Computed values

According to r²SCAN+rVV10 with HSE06 band edges, H in an interstitial position in Ag1 K2 Sb1 (Cmcm, no. 63) (remark: further charges may be stable) has a transition level above valence band (+1/-1) of 0.98 eV and a transition level below conduction band (+1/-1) of 0.72 eV.

At the HSE06 level, Te on Sn's site in Ba5SnTe6 (C2/m) (remark: further charges may be stable) shows a transition level above valence band (+2/0) of 0.84 eV, a transition level below conduction band (+2/0) of 1.46 eV, a transition level above valence band (0/-2) of 1.03 eV and a transition level below conduction band (0/-2) of 1.27 eV.

According to r²SCAN with HSE06 band edges, the S self-interstitial in zincblende CdS (F-43m, no. 216) has a transition level above valence band (+2/+1) of 0.21 eV, a transition level below conduction band (+2/+1) of 1.90 eV, a transition level above valence band (+1/0) of 0.67 eV and a transition level below conduction band (+1/0) of 1.44 eV.

At the r²SCAN+rVV10 with HSE06 band edges level, Si at the Ga position in Br1 Ga1 Po1 (P21/c, no. 14) shows a transition level above valence band (+1/0) of 1.51 eV, a transition level below conduction band (+1/0) of 0.68 eV, a transition level above valence band (0/-1) of 1.77 eV and a transition level below conduction band (0/-1) of 0.42 eV.